Simulation summary

crystal & space group & system & functional & remark & result \\
\hline
YF3 & P63/m & interstitial Cu & r2SCAN with HSE06 band edges & further charges may be stable & number of unpaired spins in charge state +3 2; number of unpaired spins in charge state +2 1; number of unpaired spins in charge state +1 0.00; number of unpaired spins in charge state 0 1; number of unpaired spins in charge state -1 0.00 \\
ordered PbZr0.8Ti0.2O3 & #8 & N-for-O substitution (N_{O}), Wyckoff site 2a, x = 0.4, y = 0, z = 0.42 & r2SCAN with HSE06 band edges & - & number of unpaired spins in charge state +3 2; number of unpaired spins in charge state +2 1; number of unpaired spins in charge state +1 0.00; number of unpaired spins in charge state 0 1; number of unpaired spins in charge state -1 0.00 \\
SnGeS3 & #14 & S-on-Ge antisite (S_{Ge}) & r2SCAN+rVV10 with HSE06 band edges & - & number of unpaired spins in charge state +2 0.00; number of unpaired spins in charge state 0 0.00; number of unpaired spins in charge state -1 1; number of unpaired spins in charge state -2 0.00 \\
AgAlGe2O6 & #15 & O interstitial (O_{i}) & r2SCAN with HSE06 band edges & further charges may be stable & number of unpaired spins in charge state 0 0.00; number of unpaired spins in charge state -1 1; number of unpaired spins in charge state -2 0.00 \\
CaAl2Si2-type BaMg2As2 & - & C-for-As substitution (C_{As}) & r2SCAN+rVV10 with HSE06 band edges & - & number of unpaired spins in charge state 0 1; number of unpaired spins in charge state -1 0.00 \\
CdSe & #186 & Se-on-Cd antisite (Se_{Cd}), Wyckoff site 2a, x = 0, y = 0, z = 0 & r2SCAN+rVV10 with HSE06 band edges & further charges may be stable & number of unpaired spins in charge state +2 0.00; number of unpaired spins in charge state +1 1; number of unpaired spins in charge state 0 0.00; number of unpaired spins in charge state -2 0.00 \\
wurtzite GaP & - & P-on-Ga antisite (P_{Ga}) & r2SCAN with HSE06 band edges & - & number of unpaired spins in charge state +2 0.00; number of unpaired spins in charge state +1 1; number of unpaired spins in charge state 0 0.00; number of unpaired spins in charge state -1 1 \\
scheelite-type KIO4 & - & Sr-for-K substitution (Sr_{K}) & r2SCAN with HSE06 band edges & further charges may be stable & number of unpaired spins in charge state +1 0.00; number of unpaired spins in charge state 0 1 \\